Computed values

At the HSE06 level, C6 Mn2 P6 Ru1 (P-31m) (remark: not the ground state) shows a unit cell volume of 312.1 Å³, a number of formula units Z of 1 and a volume per atom of 20.81 Å³.
According to PBEsol, B4 C4 Li1 Na3 (P-6m2) has a unit-cell volume (12 atoms) of 108.9 Å³.
According to r2SCAN, ordered Sr0.25Ca0.75O (Cmmm) has a cell volume V of 234.1 Å³ and a number of atoms in the cell of 16.
According to PBEsol, LiMgBN2 (I-4m2) has a volume of the unit cell (Z = 2) of 126.2 Å³.
At the PBEsol level, Ir1 Pd1 Pt2 Si4 (Pm) shows a cell volume V (Z = 1) of 116.7 Å³.
At the PBEsol level, Ba1 Bi4 Ca1 In2 (Imma) shows a volume of the conventional unit cell of 979.5 Å³, a number of formula units Z of 4 and a volume per atom of 30.61 Å³.
According to HSE12s, ScRhFeCd (I-4m2) (remark: doubtful: it relaxed to a cell whose proportions differ from the given one's by over 8%) has a volume of the unit cell of 136.3 Å³, a number of formula units Z of 2 and a volume per atom of 17.04 Å³.
According to r²SCAN+U, F6 Mn4 O1 (P42/nmc) has a volume of the unit cell of 264.9 Å³, a number of atoms in the cell of 22 and a volume per atom of 12.04 Å³.
At the vdW-DF3-opt2 level, Bi1 Cl6 Tl1 (R-3) shows a cell volume (hexagonal axes) of 654.5 Å³ and a number of atoms in the cell of 24.
According to r²SCAN+rVV10, Ag1 Ce1 K1 Te3 (P21/m) has a unit-cell volume (Z = 2) of 402.8 Å³.
According to HSE06, Fe1 Ru1 Sn1 Zr1 (P-43m) has a unit-cell volume of 250.7 Å³ and a number of atoms in the cell of 16.
At the r²SCAN+rVV10 level, B1 Be1 Li1 O3 (P-1) shows a unit cell volume (Z = 2) of 100.1 Å³.